First-principles data

stannite Cu2ZnGeS4, uniaxial [001] strain of +2.4%, laterally clamped by HSE06 -> wavenumber of the lowest-lying optical phonon at the Brillouin zone centre (negative if imaginary) 82.44 cm-1
alpha-AgGaO2 (No. 166), uniaxial [11-20] strain of +2%, laterally clamped by PET-OMAD-S (machine-learned potential) -> wavenumber of the lowest-lying optical phonon at the Brillouin zone centre (negative if imaginary) 81.19 cm-1
HfFe6Ir (No. 123) by SevenNet-0 (machine-learned potential) (remark: doubtful: it relaxed to a cell whose proportions differ from the given one's by over 8%) -> wavenumber of the lowest-lying optical phonon at the Brillouin zone centre (negative if imaginary) 20.20 cm-1
La5In (No. 123) by SevenNet-0 (machine-learned potential) (remark: doubtful: it relaxed to a cell whose proportions differ from the given one's by over 8%) -> wavenumber of the lowest-lying optical phonon at the Brillouin zone centre (negative if imaginary) 19.88 cm-1
LuPd (Cmcm) by HSE06 -> wavenumber of the lowest-lying optical phonon at the Brillouin zone centre (negative if imaginary) 84.95 cm-1
AuPO4 (No. 82) by PBEsol -> wavenumber of the lowest-lying optical phonon at the Brillouin zone centre (negative if imaginary) 180.6 cm-1
CoPt8 (No. 139), (001) plane strained biaxially by +0.75% by SevenNet-0 (machine-learned potential) -> wavenumber of the lowest-lying optical phonon at the Brillouin zone centre (negative if imaginary) 43.72 cm-1
In4AlN5 (Imm2), +1.2% uniaxial strain along [010] by r2SCAN -> wavenumber of the lowest-lying optical phonon at the Brillouin zone centre (negative if imaginary) 82.48 cm-1
ZnAl4As4S (No. 160), (0001) plane strained biaxially by +1.6% by PBEsol -> wavenumber of the lowest-lying optical phonon at the Brillouin zone centre (negative if imaginary) 50.21 cm-1
GeCu2O4 (No. 15), ε_[100] = +2.4%, uniaxial by HSE06 -> wavenumber of the lowest-lying optical phonon at the Brillouin zone centre (negative if imaginary) 116.8 cm-1
Ga2Al2BP5 (R3m), +0.5% biaxial strain in the (10-10) plane by r2SCAN -> wavenumber of the lowest-lying optical phonon at the Brillouin zone centre (negative if imaginary) 69.80 cm-1
In3BP2Sb2 (No. 25) by r2SCAN -> wavenumber of the lowest-lying optical phonon at the Brillouin zone centre (negative if imaginary) -217.5 cm-1